Q: What does DFT (r2SCAN) give for La5RuZn2 (space group Pbam)?
A: The calculated band gap is 0.00 eV.

Q: What does r2SCAN+SOC give for holes in ZnTiN2 (space group I-42d)?
A: The highest power factor over relaxation time (with a coefficient of at least 100 microvolt per K, 300 K) is 19 ×10¹⁰ W/(m K² s).

Q: What does DFT (r2SCAN) give for Cu2NiSi (space group I-4m2)?
A: The formation energy is -0.18 eV per atom.

Task: estimate the r2SCAN+rVV10 result for K8TiAs4 (space group Fd-3m) (at 300 K).
Answer: frequency below which heat is carried (50%) 31 cm-1 and frequency below which heat is carried (90%) 97 cm-1

Task: estimate the r2SCAN+SOC result for Tl5BiS4 (space group C2/m).
Answer: r2SCAN gap with the coupling 0.52 eV

Task: estimate the DFT (r2SCAN) result for SrZrP2 (space group R3m).
Answer: mean Bader basin volume (Sr) 19.4 Å³, mean Bader basin volume (Zr) 13.9 Å³ and mean Bader basin volume (P) 30.2 Å³

Task: estimate the DFT (r2SCAN) result for ordered Hg0.5Zn0.5Se0.5Te0.5 (space group Cc).
Answer: hole mass (harmonic mean over directions) 0.103 m_e, shear modulus (Hill average) 19.76 GPa, Young's modulus (Hill average) 52.40 GPa, Poisson's ratio (Hill average) 0.326 and longitudinal speed of sound in a polycrystal 3.347 km/s

Task: estimate the DFT (r2SCAN) result for BeZnTe2 (space group P3m1).
Answer: volume 25.6 Å³ per atom

Q: What does r2SCAN+U give for WPO5 (space group P212121)?
A: The other spins edge below the valence band top is 2.83 eV and the other spins edge above the conduction band bottom is 0.17 eV.

Task: estimate the DFT (r2SCAN) result for Cd2BeO3 (space group Cmc21).
Answer: mean longitudinal polar phonon 62 meV

Q: What does DFT (r2SCAN) give for BaAuGe (space group P213)?
A: The sunlight absorbed by an opaque piece is 54 %, the daylight through a 10 nm film is 35 % and the mean interband ε2 from 800 to 2500 nm is 26.

Task: estimate the HSE06+SOC result for holes in alpha-Bi2O2(SeO3).
Answer: Seebeck coefficient at 300 K (doping 1e+18 per cm³) 611 μV/K, Seebeck coefficient at 300 K (doping 1e+19 per cm³) 413 μV/K, Seebeck coefficient at 300 K (doping 1e+20 per cm³) 217 μV/K and Seebeck coefficient at 300 K (doping 1e+21 per cm³) 47 μV/K

Q: What does DFT (r2SCAN) give for Y2Pd3ZnGe4 (space group P-4m2)?
A: The volume is 18.2 Å³ per atom.

Task: estimate the DFT (r2SCAN) result for La(CN2)Cl (space group P21/m).
Answer: gap slope with pressure 24.9 meV/GPa, calculated gap slope with log volume -1.98 eV and hydrostatic bulk modulus 79.4 GPa

Task: estimate the DFT (r2SCAN) result for MgRh6P4 (space group P-6m2).
Answer: interband ε2 (0.5 eV) 40, interband ε2 (0.75 eV) 34, interband ε2 (1 eV) 26, interband ε2 (1.25 eV) 24, interband ε2 (1.5 eV) 17 and interband ε2 (2 eV) 18

Q: What does the study of doping limits (r2SCAN+rVV10, against HSE06's band edges) give for Mg4As2O (space group I4/mmm)?
A: The p-type doping limit above the valence-band top is -0.09 eV and the n-type doping limit below the conduction-band bottom is 0.11 eV.

Q: What does DFT (r2SCAN) give for NdNi2Sb2 (space group P4/nmm)?
A: The interband ε2 (3 eV) is 11 and the interband ε2 (5 eV) is 8.5.

Q: What does DFT (PBEsol) give for a (0001) film of Nb4W3 (about 13 Å thick ({111} on the underlying cubic axes), with Mo for the outermost W)?
A: The mean distance to the nearest neighbour is 2.667 Å, the height between the outermost atoms is 11.39 Å and the distance from a replaced site to the nearest atom of the rest of the film is 2.478 Å.

Task: estimate the hybrid DFT (HSE06) result for interstitial C in B-Ta2O5 (space group C2/c).
Answer: transition level above valence band (-1/-2) 4.01 eV and transition level below conduction band (-1/-2) 0.70 eV

Task: estimate the hybrid DFT (HSE06) result for a substitutional Al impurity at the Sn site in ordered Sn0.5Ge0.5O (space group P4/nmm) (1 in 8).
Answer: calculated widest gap near the Fermi level 0.561 eV, calculated gap between filled and empty levels 0.400 eV, net spin moment of the cell 1 μB and largest spin moment on one atom 0.083 μB

Task: estimate the DFT (r2SCAN) result for RbLi6NpO6 (space group R-3m).
Answer: nearest neighbours (Li–O) 1.97 Å, nearest neighbours (Np–O) 2.16 Å and nearest neighbours (Rb–Li) 3.04 Å

Q: What does optB88-vdW give for Sc4TiCd5 (space group P4/mmm)?
A: The magnetic moment is 0.13 μB per atom.

Q: What does r2SCAN+rVV10 give for Sr4SiAs4 (space group P42/nmc)?
A: The nearest neighbours (Si–As) is 2.39 Å and the nearest neighbours (Sr–Si) is 3.15 Å.

Task: estimate the r2SCAN shifted to the HSE06 gap result for MgAl2(PO4)2(OH)2·8H2O (space group P-1).
Answer: refractive index at long wavelengths 1.53, electronic permittivity 2.34, refractive index at 589 nm 1.54, birefringence at long wavelengths 0.019, birefringence at 589 nm 0.019 and Abbe number 92
As measured, MgAl2(PO4)2(OH)2·8H2O (P-1) has a refractive index of 1.543 (gordonite, at 589 nm).